Computed values

PbCdTe2 (P3m1) by DFT-PBE => cell volume V 166.3 Å³, number of formula units Z 1
Sr2MoCrO6 (P4/mmm) by SCAN (remark: not the ground state; doubtful) => unit cell volume 120.4 Å³, number of atoms in the cell 10
monoclinic KGeF3 (P21/m, monoclinic) by r²SCAN+rVV10 => cell volume 175.5 Å³, number of atoms in the cell 10
HgZnS2 (Cm) by DFT-PBEsol => cell volume V 352.3 Å³, number of formula units Z 4, volume per atom 22.02 Å³
orthorhombic ordered Ga0.4Al0.6N (Imm2, orthorhombic) by DFT-HSE06 => volume of the unit cell (20 atoms) 215.4 Å³
tetragonal YZn6Ga2 (P4/mmm, tetragonal) by r²SCAN+rVV10 => cell volume 144.6 Å³, number of atoms in the cell 9, volume per atom 16.07 Å³
thortveitite-type indium disilicate by PET-OMAD-S (machine-learned potential) => cell volume V (22 atoms) 265.1 Å³
trigonal BaPbCdBr6 (P-31c, trigonal) by r²SCAN+rVV10 => unit cell volume (18 atoms) 650.2 Å³
orthorhombic NiAl (nickel monoaluminide) (Pnma, orthorhombic) by DFT (LDA) => unit-cell volume 91.47 Å³, number of formula units Z 4
hcp copper (P63/mmc, hexagonal) by PET-OMAD-S (machine-learned potential) => volume of the unit cell 22.67 Å³, number of atoms in the cell 2, volume per atom 11.34 Å³
trigonal HfTiVN3 (P3m1, trigonal) by PET-OMat-S (machine-learned potential) => cell volume (Z = 1) 60.74 Å³
6H-ZnS (P63mc) by revPBE+D3 => cell volume (12 atoms) 235.6 Å³
boron subarsenide (B6As) by HSE06+D3 => volume of the conventional unit cell (hexagonal axes, 42 atoms) 375.9 Å³
tetragonal SrRu2As2 (I4/mmm, tetragonal) by DFT-r2SCAN => conventional cell volume (Z = 2) 198.6 Å³, volume per atom 19.86 Å³
monoclinic SrCaTi2F10 (C2, monoclinic) by DFT-r2SCAN => unit cell volume (28 atoms) 439.1 Å³
tetragonal Lu2ScAlO6 (P4/mmm, tetragonal) by PET-OMAD-S (machine-learned potential) => unit cell volume 114.1 Å³, number of atoms in the cell 10